At the r²SCAN+rVV10 level, 1L GaS on a Sc (10-10) electrode (remark: the sheet didn't stay whole) shows an unrelaxed work of adhesion of 8.666 J/m², an interfacial spacing of 0.718 Å, a work function Φ of the contact of 3.651 eV and a vacuum level shift on adding the 2D layer of 1.874 eV.
At the PBEsol+DMFT at 600 K level, Ti7V6N12 [R-3, no. 148] (double counting: following, bands: pbesol, kelvin: 600) shows a magnetic-ion contribution to the states at the poorer edge of the DMFT gap (0 if there is no gap or a wide band sets it) of 0.00 %.
At the r²SCAN level, CsNa2BO3 [Pmmn, no. 59] shows a computed minimum direct band gap of 4.33 eV.
According to r²SCAN, YTiIr2 [Fm-3m, no. 225] has a lightness (L*) of 73, a CIE a* of 8, a b* value of 4 and a C* (CIELAB color) of 9.